crystal & space group & functional & result \\
\hline
CuAu-ordered copper indium disulfide & P-4m2, tetragonal & LAK & volume of the conventional unit cell (Z = 1) 88.82 Å³ \\
ZnCoRuTa & F-43m, cubic & GGA-PBEsol & volume of the conventional unit cell 214.5 Å³; number of atoms in the cell 16 \\
K2Cu & P6/mmm & PET-OMAD-S (machine-learned potential) & volume of the conventional unit cell (Z = 1) 102.1 Å³ \\
B$_2$NP & R3m, rhombohedral & DFT-LDA & volume of the conventional unit cell (hexagonal axes) 102.2 Å³; number of atoms in the cell 12 \\